Calculated properties

| crystal | space group | case | method | remark | result |
|---|---|---|---|---|---|
| Ag2LiF6 | P3, No. 143 | - | DFT (r2SCAN) | the magnetic order is undecided | max. atomic moment 0.94 Bohr magnetons; net magnetization 0.03 T |
| BaCu4TiO17P4 | P4212, No. 90 | - | r2SCAN and HSE06 | - | elastic modulus c11 178 GPa; elastic modulus c12 21.2 GPa; elastic modulus c13 52.0 GPa; elastic modulus c33 114 GPa; elastic modulus c44 25.1 GPa; elastic modulus c66 50.5 GPa |
| SnK2SeTe | P21/m, No. 11 | ε_[010] = +0.75%, uniaxial | hybrid DFT (HSE06) | - | calculated minimum direct band gap 1.536 eV; ΔE vs. the undeformed cell 0.138 meV per atom; σ (uniaxial, tension positive) 0.231 GPa |
| AlInB2N4 | Pm, No. 6 | - | DFT (PBEsol) | - | hole effective mass m_h* harmonically averaged over directions 0.669 m₀; Voigt–Reuss–Hill shear modulus 124.9 GPa; polycrystalline Young's modulus (Hill) 318.7 GPa; ν (Hill average) 0.276; longitudinal acoustic velocity (polycrystalline average) 8.923 km s⁻¹ |
| In3Zr7N2 | Cmmm, No. 65 | - | DFT (r2SCAN) | - | elastic modulus c11 237 GPa; elastic modulus c12 86.1 GPa; elastic modulus c13 106 GPa; elastic modulus c22 177 GPa; elastic modulus c23 77.4 GPa; elastic modulus c33 242 GPa |
| C14H10HgN6S2 | C2/c, No. 15 | - | r2SCAN+rVV10 | - | zz component of the S electric-field-gradient tensor in its principal axis system -20.2 ×10²¹ V/m²; S quadrupolar asymmetry parameter η_Q 0.95; size of the S NMR quadrupolar coupling C_Q 33.9 MHz; highest S NQR frequency 19.3 MHz |
| molysite (FeCl3) | R-3 | - | r2SCAN+U+rVV10 | - | maximum zone-center phonon frequency without the nonanalytic correction 323 cm-1; strongest IR peak intensity normalized to the sum of all IR intensities 46 %; band strength A of the most intense infrared absorption 447 km/mol per formula unit; ΣI_IR/V (all modes) 10.46 km/mol per Å³; frequency ω of the phonon with the highest infrared intensity 246 cm-1 |
| AlB2-type TaB2 | P6/mmm | +3.6% uniaxial strain along [11-20], other dimensions held | PET-MAD-S 1.6 (machine-learned potential) | - | minimum optical phonon frequency ω_min at the Γ point (imaginary modes negative) 375.9 cm-1 |
| Ir6RhFe2 | P-1, No. 2 | - | DFT (r2SCAN) | - | G 150 GPa; tensile modulus 386 GPa; ν 0.29; ρ_calc 18.4 g/cm3; incompressibility K 302 GPa; universal anisotropy factor A_U 0.08 |
| MoW2Si3 | P4/nmm, No. 129 | (111) facet | DFT (r2SCAN) | - | E_surf 2.48 J/m² |
| Na2SO4 | Cmcm | holes | HSE06 with spin–orbit coupling | - | peak thermoelectric power factor per relaxation time at 300 K 7.3 ×10¹⁰ W/(m K² s); peak thermoelectric power factor per relaxation time at 600 K 15 ×10¹⁰ W/(m K² s); peak thermoelectric power factor per relaxation time at 900 K 18 ×10¹⁰ W/(m K² s) |
| Ca3RuO6 | R-3 | - | DFT (r2SCAN) | - | 1D u_rms(Ca) at 0 K 0.047 Å; 1D u_rms(Ru) at 0 K 0.032 Å; 1D u_rms(O) at 0 K 0.058 Å |
| SnMgO3 | R3c, No. 161 | Li_Mg | r2SCAN with HSE06 band edges | further charges may be stable | number of unpaired electrons in the 0 charge state 1; number of unpaired electrons in the -1 charge state 0.00 |
| PtSn2NbSe8 | P2/m, No. 10 | - | rVV10 | without LO-TO splitting | top zone-centre optical mode 202 cm-1 |
| CoPt2Pd5 | I4/mmm | spins ferromagnetic | PBEsol+SOC | - | density of electronic states g(E) within roughly 0.4 eV on either side of the Fermi level 1.441 states/eV per atom; maximum local spin moment 2.132 Bohr magnetons; highest atom-resolved orbital moment m_L in absolute value 0.148 Bohr magnetons |
| Mn3In2Al4Te7Se5 | Pmm2 | - | r2SCAN+rVV10 | - | max. atomic moment 4.29 Bohr magnetons; net magnetization 0.00 T; energy advantage of parallel spin alignment over the best alternative arrangement -93.7 meV per magnetic atom |
| H6SiC2P2O6 | P63 | - | r2SCAN+rVV10 | - | G 16 GPa; tensile modulus 38 GPa |
| Rh(111) bonded to quartz-structured SiO2(0001) | - | - | r2SCAN+rVV10 | this method failed a lab check: a work of adhesion's change between two substrates | work of separation 0.38 J/m²; work of adhesion W_ad (at most 2γ_metal) 0.38 J/m²; wetting angle 149 ° |
| Ta2AlScO8 | P2/m, No. 10 | - | DFT (PBEsol) | - | minimum optical phonon frequency ω_min at the Γ point (imaginary modes negative) 44.03 cm-1; orientationally averaged electronic relative permittivity ε_r,∞ 4.991; mean long-wavelength refractive index 2.234 |
| CaSrNI | P63mc, No. 186 | Va_I (q = 0), 32-atom supercell, referenced to the pure elements | DFT (r2SCAN) | - | defect formation enthalpy ΔH_f 3.63 eV |
| In4GaAs4Sb | R3m | - | DFT (r2SCAN) | - | lattice constant a 4.326 Å; unit-cell parameter c 52.91 Å; ρ_calc 5.521 g/cm3; mean nearest-neighbour distance 2.608 Å |
| Co2B2O5 | P-1, No. 2 | Va_Co (q = 0), under Co-rich conditions, 2i site with fractional coordinates 0.23, 0.22, 0.36 | r2SCAN+U | - | change in net magnetic moment 1 Bohr magnetons |
| BiAgOSe | P4/nmm, No. 129 | - | SevenNet-l3i5+D3(BJ) (machine-learned potential) | - | minimum optical phonon frequency ω_min at the Γ point (imaginary modes negative) 29.77 cm-1 |
| GaMgTm | P-62m, No. 189 | valence-band holes | hybrid DFT (HSE06) | - | Seebeck coefficient S at T = 600 K and doping concentration 1e+18 cm⁻³ -29 μV K⁻¹; Seebeck coefficient S at T = 600 K and doping concentration 1e+19 cm⁻³ -28 μV K⁻¹; Seebeck coefficient S at T = 600 K and doping concentration 1e+20 cm⁻³ -27 μV K⁻¹; Seebeck coefficient S at T = 600 K and doping concentration 1e+21 cm⁻³ 26 μV K⁻¹ |